Simulation summary

Compound, Space group, Method, Result
Mg2ZnTe3, Cc, SCAN, cell volume V (24 atoms) 761.8 Å³
Ga₄Al₂O₉, No. 165, HSE06 hybrid DFT, unit-cell volume 276.9 Å³; number of atoms in the cell 30; volume per atom 9.230 Å³
VCoNiSi₃, No. 160, r2SCAN meta-GGA, "unit cell volume (hexagonal axes, Z = 3) 233.2 Å³"
LiYI₃, No. 182, r²SCAN+rVV10, unit cell volume (10 atoms) 334.0 Å³
Ba₂CuO₂I, No. 59, r2SCAN meta-GGA, unit cell volume 359.4 Å³; number of atoms in the cell 12; volume per atom 29.95 Å³
CuHg₂GaTeS₃, No. 1, GGA-PBEsol, conventional cell volume (Z = 1) 188.0 Å³
Hf₂N₂Se, No. 194, HSE06 hybrid DFT, unit cell volume (Z = 2) 149.1 Å³
CuAsF5, P21/m, r²SCAN+rVV10, volume of the conventional unit cell (14 atoms) 187.9 Å³
ZrOsP, Pnma, r2SCAN meta-GGA, volume of the unit cell 184.4 Å³; number of formula units Z 4
HfTiMoN₃, No. 156, GGA-PBEsol, unit-cell volume (6 atoms) 61.10 Å³; volume per atom 10.18 Å³
RhPdAl₂, No. 123, r2SCAN meta-GGA, cell volume V 54.92 Å³; number of atoms in the cell 4
WMo₃₁O₄₈, No. 146, r²SCAN+U, unit cell volume (hexagonal axes) 2890 Å³; number of formula units Z 3; volume per atom 12.04 Å³
PdCu4As, F-43m, GGA-PBEsol, cell volume (Z = 4) 311.0 Å³
rubidium tetrafluoroaluminate, No. 38, r2SCAN meta-GGA, cell volume (12 atoms) 177.6 Å³
SiSn, No. 8, PET-OMat-S (machine-learned potential), unit cell volume 330.3 Å³; number of formula units Z 6
Gd₃Cu₄P₄O₂, No. 139, r²SCAN+U, cell volume 402.7 Å³; number of formula units Z 2
rock-salt TaC, Fm-3m, GGA-PBEsol, cell volume (8 atoms) 87.46 Å³; volume per atom 10.93 Å³
beta-HGaO₂, -, r2SCAN meta-GGA, unit cell volume (Z = 2) 63.05 Å³; volume per atom 7.882 Å³
MgAs₂O₆, No. 162, HSE06 hybrid DFT, unit cell volume (Z = 1) 89.47 Å³
SrMgLaIn, No. 216, r²SCAN+rVV10, conventional cell volume 513.8 Å³; number of atoms in the cell 16
In₂AlGa₃P₆, No. 8, GFN1-xTB (tight binding), volume of the unit cell 573.1 Å³; number of atoms in the cell 24; volume per atom 23.88 Å³
CdLaAuGa, No. 216, GGA-PBEsol, cell volume (16 atoms) 350.0 Å³
wurtzite gallium(III) arsenide, No. 186, r2SCAN meta-GGA, volume of the conventional unit cell 91.58 Å³; number of formula units Z 2
Pd₅SbGe, No. 123, optB88-vdW, unit cell volume 116.7 Å³; number of formula units Z 1